Crystal, Symmetry, Method, Result
rock-salt silver chloride, -, SCAN, unit cell volume 168.6 Å³; number of atoms in the cell 8
Cd2ZnSe3, P3m1, DFT-r2SCAN, unit cell volume (6 atoms) 159.8 Å³
tetragonal InCuPt2, #139, SCAN+rVV10, volume of the unit cell 119.5 Å³; number of atoms in the cell 8
tetragonal AlGa3Ca, #107, DFT-PBEsol, volume of the conventional unit cell (10 atoms) 199.3 Å³
monoclinic Ca3CN2Te2, #12, r2SCAN+rVV10, conventional cell volume 363.7 Å³; number of formula units Z 2
CaAgSb, P63mc, DFT (LDA), unit-cell volume (6 atoms) 138.2 Å³
ZnNi2AuN, P4/mmm, DFT-HSE06, unit cell volume (Z = 1) 58.47 Å³
tetragonal SnSi5C2, #111, PET-OMat-S (machine-learned potential), cell volume (8 atoms) 128.3 Å³